[DFT-r2SCAN] Mg5Mn2O7 (I4/mmm): unit cell volume (28 atoms) = 273.8 Å³, volume per atom = 9.780 Å³
[DFT-HSE06] LaYO3 (R-3): unit cell volume (hexagonal axes, Z = 6) = 478.9 Å³
[r2SCAN+U] AlCoNa₂O₄ (C2/m, no. 12): unit cell volume = 149.4 Å³, number of atoms in the cell = 16
[PET-OMAD-S (machine-learned potential)] Mg₂AsI (R3m, no. 160): unit cell volume (hexagonal axes) = 373.8 Å³, number of atoms in the cell = 12, volume per atom = 31.15 Å³
[HSEsol] ReMnB₈ (P2/m, no. 10): unit cell volume = 75.73 Å³, number of atoms in the cell = 10
[DFT-PBEsol] ZnCNi3 (Pm-3m): unit cell volume = 51.45 Å³, number of formula units Z = 1
[PET-OMat-S (machine-learned potential)] Li18Si3Ge5 (P3m1): unit cell volume = 398.7 Å³, number of formula units Z = 1
[r2SCAN+rVV10] IrLa₂I (R3̄m, no. 166): unit cell volume (hexagonal axes) = 761.8 Å³, number of formula units Z = 6
[DFT-PBE] BaFe2ZrO6 (R3): unit cell volume (hexagonal axes) = 383.6 Å³, number of formula units Z = 3
[AM05] NbHfC₂ (P4/mmm, no. 123): unit cell volume = 45.99 Å³, number of atoms in the cell = 4
[r2SCAN+rVV10] indium germanate (P2₁/c, no. 14): unit cell volume = 280.7 Å³, number of atoms in the cell = 22, volume per atom = 12.76 Å³
[DFT-PBEsol] GaCdAsS (R3m, no. 160): unit cell volume (hexagonal axes) = 282.8 Å³, number of atoms in the cell = 12